Simulation summary

Bi₃Al₅O₁₂ (Ia3̄d), Bi antisite on the Al site, Wyckoff position 16a (0, 0, 0) / r2SCAN with HSE06 band edges (remark: further charges may be stable) / zero-phonon energy for electron capture at a centre of charge +2: 2.92 eV / relaxation energy for electron capture in charge state +2: 1.33 eV / ⟨ħω⟩ (e⁻ capture, initial q = +2): 82 meV / lower-bound estimate of the Huang–Rhys parameter S for electron trapping in charge state +2: 16.1
K2LiGaF6 (Fm-3m), Li vacancy / r2SCAN with HSE06 band edges (remark: further charges may be stable) / zero-phonon energy for electron capture at a centre of charge 0: 6.59 eV / relaxation energy for electron capture in charge state 0: 2.61 eV / ⟨ħω⟩ (e⁻ capture, initial q = 0): 51 meV / lower-bound estimate of the Huang–Rhys parameter S for electron trapping in charge state 0: 51.2 / classical barrier height Eb for radiationless electron capture at defect charge 0: 1.51 eV / peak emission energy Eem for electron capture at charge 0 (if radiative): 3.98 eV
Ba2Ca(BO3)2 (C2/m), O vacancy, site 8j at 0.02 0.28 0.27 / r2SCAN with HSE06 band edges / zero-phonon energy for electron capture at a centre of charge +2: 3.12 eV / relaxation energy for electron capture in charge state +2: 1.76 eV / peak emission energy Eem for electron capture at charge +2 (if radiative): 1.36 eV / emission linewidth at 300 K for electron capture by the +2 charge state: 0.80 eV
CaSn₂F₆ (P1̄), O at the F position, site multiplicity 2, Wyckoff letter i, coordinates 0.41, 0.94, 0.11 / r2SCAN+rVV10 with HSE06 band edges / zero-phonon energy for electron capture at a centre of charge 0: 3.24 eV / relaxation energy for electron capture in charge state 0: 1.32 eV / ⟨ħω⟩ (e⁻ capture, initial q = 0): 47 meV / lower-bound estimate of the Huang–Rhys parameter S for electron trapping in charge state 0: 28.0 / classical barrier height Eb for radiationless electron capture at defect charge 0: 0.70 eV / peak emission energy Eem for electron capture at charge 0 (if radiative): 1.92 eV
cubic scandium sesquioxide (Ia3̄), Ru in an interstitial position / r2SCAN with HSE06 band edges (remark: further charges may be stable) / zero-phonon line for hole capture in charge state +1: 3.91 eV / Franck–Condon shift for hole capture at charge +1: 1.38 eV / average phonon energy for hole capture in charge state +1: 64 meV / Huang–Rhys factor S (lower bound, hole capture, q = +1): 21.5 / PL peak position for radiative hole capture by the +1 charge state: 2.53 eV
HfO2 (Pca21), Rh on Hf's site / DD-RSH-CAM (remark: further charges may be stable) / zero-phonon line for hole capture in charge state -2: 4.10 eV / Franck–Condon shift for hole capture at charge -2: 1.53 eV / average phonon energy for hole capture in charge state -2: 54 meV / Huang–Rhys factor S (lower bound, hole capture, q = -2): 28.2 / classical activation energy for non-radiative capture of a hole by the defect with charge -2: 1.08 eV / PL peak position for radiative hole capture by the -2 charge state: 2.57 eV
TiSn₃O₈ (Immm), Ti interstitial / r2SCAN with HSE06 band edges (remark: further charges may be stable) / zero-phonon line for hole capture in charge state +3: 2.31 eV / Franck–Condon shift for hole capture at charge +3: 1.16 eV / average phonon energy for hole capture in charge state +3: 72 meV / Huang–Rhys factor S (lower bound, hole capture, q = +3): 16.1 / PL peak position for radiative hole capture by the +3 charge state: 1.16 eV
Y₄Ti₃GeO₁₄ (R3̄m), Y vacancy, Wyckoff position 3a (0, 0, 0) / r2SCAN with HSE06 band edges / zero-phonon energy for electron capture at a centre of charge +3: 3.68 eV
Zn₂GaO₂N (Cmc2₁), N vacancy / r2SCAN with HSE06 band edges (remark: further charges may be stable) / zero-phonon energy for electron capture at a centre of charge +3: 1.85 eV / relaxation energy for electron capture in charge state +3: 0.94 eV / ⟨ħω⟩ (e⁻ capture, initial q = +3): 28 meV / lower-bound estimate of the Huang–Rhys parameter S for electron trapping in charge state +3: 33.0 / classical barrier height Eb for radiationless electron capture at defect charge +3: 0.22 eV / peak emission energy Eem for electron capture at charge +3 (if radiative): 0.91 eV
CuAu-ordered GaAlN₂, vanadium at the Ga position / r2SCAN with HSE06 band edges / zero-phonon line for hole capture in charge state 0: 2.37 eV / Franck–Condon shift for hole capture at charge 0: 0.76 eV / average phonon energy for hole capture in charge state 0: 80 meV / Huang–Rhys factor S (lower bound, hole capture, q = 0): 9.5 / classical activation energy for non-radiative capture of a hole by the defect with charge 0: 0.86 eV / PL peak position for radiative hole capture by the 0 charge state: 1.61 eV
Ba2CaWO6 (I4/m), F on O's site, site 8h at 0.24 0.3 0 / r2SCAN with HSE06 band edges (remark: further charges may be stable) / zero-phonon line for hole capture in charge state 0: 3.79 eV / Franck–Condon shift for hole capture at charge 0: 0.91 eV / average phonon energy for hole capture in charge state 0: 83 meV / Huang–Rhys factor S (lower bound, hole capture, q = 0): 11.0 / classical activation energy for non-radiative capture of a hole by the defect with charge 0: 2.27 eV / PL peak position for radiative hole capture by the 0 charge state: 2.88 eV
TiGe2O6 (C2/c), interstitial Ti / r2SCAN with HSE06 band edges (remark: further charges may be stable) / zero-phonon energy for electron capture at a centre of charge +4: 3.03 eV / relaxation energy for electron capture in charge state +4: 0.78 eV / ⟨ħω⟩ (e⁻ capture, initial q = +4): 68 meV / lower-bound estimate of the Huang–Rhys parameter S for electron trapping in charge state +4: 11.4 / classical barrier height Eb for radiationless electron capture at defect charge +4: 1.63 eV / peak emission energy Eem for electron capture at charge +4 (if radiative): 2.25 eV
Sn₆SiO₈ (F4̄3m), O vacancy, at (0.9, 0.9, 0.9) on a 16e lattice site / r2SCAN with HSE06 band edges (remark: further charges may be stable; The perfect crystal gains by a distortion that a defect or a carrier set off in another calculation, so it is probably unstable at 0 K, and these numbers are for the undistorted form) / zero-phonon energy for electron capture at a centre of charge +1: 1.41 eV / relaxation energy for electron capture in charge state +1: 0.35 eV / ⟨ħω⟩ (e⁻ capture, initial q = +1): 54 meV / classical barrier height Eb for radiationless electron capture at defect charge +1: 0.79 eV / peak emission energy Eem for electron capture at charge +1 (if radiative): 1.06 eV / emission linewidth at 300 K for electron capture by the +1 charge state: 0.37 eV
Ga2SiSe (I-42d), Sn on Ga's site / r2SCAN with HSE06 band edges / zero-phonon line for hole capture in charge state 0: 1.40 eV / Franck–Condon shift for hole capture at charge 0: 0.36 eV / average phonon energy for hole capture in charge state 0: 18 meV / Huang–Rhys factor S (lower bound, hole capture, q = 0): 19.8 / classical activation energy for non-radiative capture of a hole by the defect with charge 0: 0.75 eV / PL peak position for radiative hole capture by the 0 charge state: 1.04 eV
Ti₂Ni₂AlBi (I4̄2d), Bi vacancy / r2SCAN with HSE06 band edges / zero-phonon line for hole capture in charge state 0: 0.46 eV / Franck–Condon shift for hole capture at charge 0: 0.06 eV / PL peak position for radiative hole capture by the 0 charge state: 0.40 eV / free-to-bound emission linewidth at 300 K (hole capture in charge state 0): 0.13 eV
dysprosium(III) iodate (P2₁/c), Mg at the Dy position / r2SCAN with HSE06 band edges (remark: further charges may be stable) / zero-phonon energy for electron capture at a centre of charge 0: 3.62 eV / relaxation energy for electron capture in charge state 0: 1.49 eV / ⟨ħω⟩ (e⁻ capture, initial q = 0): 45 meV / lower-bound estimate of the Huang–Rhys parameter S for electron trapping in charge state 0: 33.2 / classical barrier height Eb for radiationless electron capture at defect charge 0: 0.76 eV / peak emission energy Eem for electron capture at charge 0 (if radiative): 2.13 eV